We ran r²SCAN on La6RhIr3 (P21/m) and found that its states at the Fermi level is 0.53 per eV per atom.
We ran r²SCAN on ordered Sr3In1.5Al0.5 (#11) and found that its states at the Fermi level is 0.30 per eV per atom.
We ran r²SCAN on C4S8Ta8V (#166) and found that its states at the Fermi level is 0.20 per eV per atom.
When HfTiPd (P4/mmm) is calculated with r²SCAN, the states at the Fermi level is 0.64 per eV per atom.
We ran r²SCAN on MgMo2Ir3 (P4/mmm) and found that its states at the Fermi level is 0.59 per eV per atom.
When Ge2RhRuSr (#119) is calculated with r²SCAN, the states at the Fermi level is 0.42 per eV per atom.
When Ti3Ru2Sn3 (P-62m) is calculated with r²SCAN, the states at the Fermi level is 0.36 per eV per atom.
We ran r²SCAN on Nb5Sb2Ti (#115) and found that its states at the Fermi level is 0.97 per eV per atom.
When BaMg2Sc (#123) is calculated with r²SCAN, the states at the Fermi level is 0.84 per eV per atom.
When MnNb3Se6 (#182) is calculated with r²SCAN, the states at the Fermi level is 0.36 per eV per atom.
When AlIn2Sr8 (#71) is calculated with r²SCAN, the states at the Fermi level is 0.53 per eV per atom.
We ran r2SCAN+rVV10 on Au2EuSb2Sr (#164) and found that its states at the Fermi level is 0.11 per eV per atom.
When Co2CuY (#160) is calculated with r²SCAN, the states at the Fermi level is 0.49 per eV per atom.
We ran r²SCAN on HfZr6Ti (Amm2) and found that its states at the Fermi level is 0.78 per eV per atom.
We ran r²SCAN on La2YHfN4 (P2/m) and found that its states at the Fermi level is 0.17 per eV per atom.
When Am4O9Y (#44) is calculated with r²SCAN, the states at the Fermi level is 0.58 per eV per atom.
When Ag4InMg3 (#166) is calculated with r²SCAN, the states at the Fermi level is 0.24 per eV per atom.
We ran r2SCAN+rVV10 on Rb2SbSn (#57) and found that its states at the Fermi level is 0.12 per eV per atom.
When Rh8SnGe2 (Immm) is calculated with r²SCAN, the states at the Fermi level is 0.85 per eV per atom.
When Ta3CrAl2C2 (P3m1) is calculated with r²SCAN, the states at the Fermi level is 0.33 per eV per atom.
When La3Pd4Ag2 (C2/m) is calculated with r²SCAN, the states at the Fermi level is 0.51 per eV per atom.
We ran r²SCAN on GaPt3Sr3 (#12) and found that its states at the Fermi level is 0.37 per eV per atom.
When Ag4AlAu7 (#164) is calculated with r²SCAN, the states at the Fermi level is 0.27 per eV per atom.
When Al3La2Pt4 (#64) is calculated with r²SCAN, the states at the Fermi level is 0.47 per eV per atom.
When Bi2FeHf4 (#140) is calculated with r²SCAN, the states at the Fermi level is 0.58 per eV per atom.
When Fe3Rh2Pd (P4/mmm) is calculated with r²SCAN, the states at the Fermi level is 0.65 per eV per atom.
When Se2Yb (#129) is calculated with r²SCAN, the states at the Fermi level is 1.48 per eV per atom.
We ran r²SCAN on CoPY (#194) and found that its states at the Fermi level is 0.57 per eV per atom.
When Bi2CuHfS5 (#36) is calculated with r2SCAN+rVV10, the states at the Fermi level is 0.20 per eV per atom.
We ran r²SCAN on AmB6O12Ra2 (#148) and found that its states at the Fermi level is 0.046 per eV per atom.
We ran r²SCAN on MnFe6Si (Cmmm) and found that its states at the Fermi level is 0.53 per eV per atom.
When Cu3NiSb4Sr2 (#115) is calculated with r²SCAN, the states at the Fermi level is 0.42 per eV per atom.